Within r2SCAN, SrCu₄Ag in Cmmm is found to have a calculated electronic band gap of 0.00 eV.
Within HSE06, Na₂PdI₄ in P4/mmm is found to have a calculated electronic band gap of 1.25 eV.
PbCdOCl₂ in P2₁/c was studied in HSE06, where its calculated electronic band gap equals 4.36 eV.
Cs₂Cr₂O₇ in C2/m was studied in HSE06, where its calculated electronic band gap equals 3.91 eV.
Within HSE06@PBE, the BaSeS(010) surface in Cc (4.9 Å thick film) is found to have a calculated electronic band gap of 2.69 eV.
Within r2SCAN, Ca₂CoNi₃ in P6₃/mmc is found to have a calculated electronic band gap of 0.00 eV.
Within HSE06, LiCdBO₃ in P-1 is found to have a calculated electronic band gap of 4.26 eV.
NaMgSb in P4/nmm was studied in LAK, where its calculated electronic band gap equals 1.44 eV.
Within r2SCAN, Ge₇C in Amm2 is found to have a calculated electronic band gap of 0.00 eV.
Within r²SCAN+rVV10, TlInSnTe₄ in I222 is found to have a calculated electronic band gap of 0.94 eV.
Pd₂S₃Cl in C2/m was studied in HSE06, where its calculated electronic band gap equals 1.16 eV.
Measurements on LiZnP (F-43m) find a band gap of 2.04 eV (half-Heusler). Nowotny–Juza LiZnP was studied in HSE06, where its calculated electronic band gap equals 1.87 eV.
Within HSE06, LiInI2 in I41/amd is found to have a calculated electronic band gap of 2.14 eV.
BaZn₂GeSi in I4mm was studied in r2SCAN, where its calculated electronic band gap equals 0.00 eV.
Within HSE06, LaGaTeO₆ in P312 is found to have a calculated electronic band gap of 5.29 eV.
NaLuF₄ in R-3m was studied in r2SCAN, where its calculated electronic band gap equals 6.93 eV.